- W3Mo2Ni (Amm2): r²SCAN+rVV10 unit cell volume 178.9 Å³, number of formula units Z 2, volume per atom 14.91 Å³
- BaSrRu4P4 (Cmmm): MACE-MPA-0 (machine-learned potential) cell volume 388.9 Å³, number of formula units Z 2
- Bi<sub>3</sub>AuNi (P2<sub>1</sub>/m): DFT-PBEsol unit cell volume 240.3 Å³, number of formula units Z 2
- Mg<sub>3</sub>Sc<sub>5</sub> (Cmmm): DFT-r2SCAN unit cell volume 382.2 Å³, number of atoms in the cell 16, volume per atom 23.89 Å³
- zinc-blende SiGe: DFT-r2SCAN cell volume 170.4 Å³, number of formula units Z 4, volume per atom 21.29 Å³
- Cd<sub>5</sub>Cu<sub>2</sub>Cs<sub>4</sub>Se<sub>8</sub> (I222): r²SCAN+rVV10 conventional cell volume 1104 Å³, number of formula units Z 2, volume per atom 29.05 Å³
- BiCu2O4 (Fddd): r²SCAN+U unit cell volume (56 atoms) 668.1 Å³
- VScCl<sub>8</sub> (P2): PBE+D3(BJ) unit-cell volume 249.0 Å³, number of atoms in the cell 10, volume per atom 24.90 Å³